We ran r²SCAN+rVV10 on the (100) surface of Sb2SeS2 [Pnma] (ending in S over SbS) and found that its shift of the outer S atoms toward the vacuum, relative to the slab midplane is -0.11 angstrom.

We ran DFT-r2SCAN on the (10-11) surface of GeP3 [R-3m] (ending in GeP over 2 P) and found that its shift of the outer Ge atoms toward the vacuum, relative to the slab midplane is -0.40 angstrom and its shift of the outer P atoms toward the vacuum, relative to the slab midplane is -0.22 angstrom.